{"formula": "Ru6Tm5U", "sg": "Immm, orthorhombic", "xc": "Meep, on r²SCAN", "contrast for dense lines and spaces on the mask [%]": 93.9, "mask-induced best-focus difference between two pitches [nm]": 8.3}